Computed values

Q: What does r²SCAN give for Ca<sub>4</sub>Ni [Pm-3m, cubic]?
A: The reflection dip wavelength λ<sub>dip</sub> is 400 nm and the reflectivity at the bottom of the spectral dip is 54 %.

Q: What does r2SCAN+rVV10 give for La<sub>4</sub>Ir<sub>2</sub>Se [R-3m, rhombohedral]?
A: The reflection dip wavelength λ<sub>dip</sub> is 540 nm and the reflectivity at the bottom of the spectral dip is 27 %.